Simulation summary

Formula & Space group & Functional & Saturation magnetic polarisation J$_{s}$ [T] & Spin polarisation at the Fermi level [%] \\
\hline
hexagonal La$_{5}$Ge$_{3}$ & No. 193 & r2SCAN & 0.12 & 39 \\